Calculated properties

With hybrid DFT (HSE06), we obtain for HfIn₂Nb₃ (No. 1) a unit cell volume (Z = 2) of 235.3 Å³ and a volume per atom of 19.61 Å³.